Computed values

Pnma YF$_{3}$(010)/P4$_{2}$/mnm MgF$_{2}$(110) interface by r2SCAN+rVV10 → interfacial work of separation 0.803 J/m², shortest interatomic distance across the interface 1.90 angstrom, interface dipole (ID) -0.816 eV
F$\bar{4}$3m BeTe(110)/I$\bar{4}$ ZnAl$_{2}$Te$_{4}$(100) interface by r2SCAN+rVV10 → interfacial work of separation 0.11 J/m², shortest interatomic distance across the interface 3.82 angstrom, interface dipole (ID) -0.01 eV
bilayer VOF3 by r2SCAN+rVV10 → work of adhesion 0.231 J/m², shear stiffness K$_{s}$ 37.6 GPa/nm, interlayer gap between outermost atomic planes 1.016 angstrom
P6$_{3}$/mmc Nb$_{4}$AlC$_{3}$(0001)/Fm$\bar{3}$m CaF$_{2}$(110) interface by r2SCAN+rVV10 (remark: this method failed a lab check: work of separation) → interfacial work of separation 0.70 J/m²